{"formula": "intermetallic TaCu2Zn", "sg": "#99", "xc": "r2SCAN", "volume-normalised absorption cross-section of a small spherical particle in water over 400–700 nm [μm²/μm³]": 19, "volume-normalised absorption cross-section of a small spherical particle in water over 700–1350 nm [μm²/μm³]": 4.7}